First-principles data

* Ga1 Ge1 Mn2 Th1 in I4mm, #107: r²SCAN density 8.45 g/cm^3, energy relative to the most stable decomposition products -3 meV/atom, cohesive energy 4.35 eV per atom, N(EF) 0.49 per eV per atom
* NbMo (B2) structure at a richness in molybdenum of 0: VASP (PBEsol) mean surface energy ⟨γ⟩ 2.38 J m⁻², work function variability 234 meV, average surface stress σs 2.08 N/m
* beta-Sn in I41/amd: WC lowest optical-branch frequency at the BZ center (negative for an imaginary mode) 47.96 cm^-1
* B1 C5 La1 in I41md, #109: r²SCAN mean atomic volume 10.6 Å³ per atom